First-principles data

Mo2Ru3Al2Rh (space group Amm2) by r²SCAN+SOC => heat of formation -0.25 eV per atom
In$_2$Ga$_2$P$_3$As (space group P3m1, No. 156) by DFT-r2SCAN => heat of formation -0.40 eV per atom
Cs2BaTa6O3Br15 (space group P-31c) by r²SCAN+rVV10 => heat of formation -1.68 eV per atom
ceria (ceric oxide) by BEEF-vdW, with its ensemble's spread => heat of formation -3.41 eV per atom; vs experiment: formation enthalpy = -3.766 eV/atom (cubic)
ZnGa (space group Cmcm, No. 63) by revTPSS => heat of formation -0.01 eV per atom
C$_{14}$H$_{24}$Cl$_2$N$_4$O$_{10}$ (space group P$\bar{1}$, No. 2) by r²SCAN+rVV10 => heat of formation -0.24 eV per atom
B20 FeGe (space group P213) by r²SCAN+D4 => heat of formation 0.09 eV per atom
MgCdSb$_2$ (space group P2$_1$/c, No. 14) by r²SCANh => heat of formation -0.27 eV per atom